First-principles data

[MACE-MPA-0 (machine-learned potential)] Zr5NbBC4 [C2/m]: unit cell volume (22 atoms) = 312.5 Å³, volume per atom = 14.20 Å³